revTPSS run on YZrN2 [#166], H interstitial finished: binding energy of a single interstitial H atom = -0.98 eV, excess volume of the cell with one added H atom over the pristine cell = 3.4 Å3, net cell magnetic moment change ΔM for one added H atom = 0.00 μ_B
r²SCAN run on Ta5C4N [P63/mmc], interstitial H finished: binding energy of a single interstitial H atom = -1.73 eV, excess volume of the cell with one added H atom over the pristine cell = 2.5 Å3, net cell magnetic moment change ΔM for one added H atom = 0.00 μ_B
r2SCAN+rVV10 run on Sn4SbTe3 [I4/mmm], interstitial H finished: binding energy of a single interstitial H atom = -0.60 eV, excess volume of the cell with one added H atom over the pristine cell = 11.1 Å3, net cell magnetic moment change ΔM for one added H atom = 0.00 μ_B
r2SCAN+rVV10 run on CaTlBi2 [P4/mmm], interstitial H finished: binding energy of a single interstitial H atom = -0.85 eV, excess volume of the cell with one added H atom over the pristine cell = 6.1 Å3, net cell magnetic moment change ΔM for one added H atom = 0.00 μ_B